DFT results

Compound & Space group & Method & Remark & Result \\
\hline
monoclinic ZnPdF$_{5}$ & C2/c, monoclinic & r²SCAN & - & average volume per atom 13.7 Å3/atom \\
rhombohedral BaCaS$_{2}$ & R$\bar{3}$m, rhombohedral & WC & without LO-TO splitting & highest-frequency Γ mode without LO–TO splitting 244 cm^-1 \\